Compound, Symmetry, Theory, Unit cell volume [Å³], Number of atoms in the cell
RbBe4P3, C2/m, r2SCAN, 259.7, 16